We ran DFT-r2SCAN on Mg2Hg2Al (I4mm) and found that its solar-weighted absorptance of a planar surface is 15 %, its −Re(ε)/Im(ε) at a wavelength of 350 nm is 2.92, its 350 nm reflectivity is 84 %, its daylight transmittance at a film thickness of 10 nm is 13 %, its polarization contrast in reflectance at 350 nm is 0 points and its second-highest principal plasma energy divided by the highest is 1.
When zircon-type samarium orthovanadate is calculated with r²SCAN, with a core hole, the mean O 1s BE (with core hole) is 527.77 eV and the largest O 1s core-level shift between any two sites is 0.00 eV.
We ran DFT-r2SCAN on Rb2SiAs2F12 (No. 148) and found that its magnetization M is 0.0 μ_B/atom.
When Na2Ba2W3O12 (No. 1) is calculated with DFT-HSE06, the calculated energy band gap is 6.1 eV.